Computed values

When CdHg₂ZnO₄ in Cmmm, #65 is calculated with LDA, the unit-cell volume (16 atoms) is 198.0 Å³.

When Sr₂LaO₃ in C2/m, #12 is calculated with r2SCAN+rVV10, the unit-cell volume is 812.6 Å³ and the number of formula units Z is 8.

We ran r2SCAN+rVV10 on CsTl₂CuBr₅ in I4/mcm, #140 and found that its unit-cell volume (36 atoms) is 1138 Å³ and its volume per atom is 31.62 Å³.

We ran r2SCAN+D4 on Fr₃SbTe₃ in Pnma, #62 and found that its unit-cell volume is 1484 Å³, its number of atoms in the cell is 28 and its volume per atom is 53.01 Å³.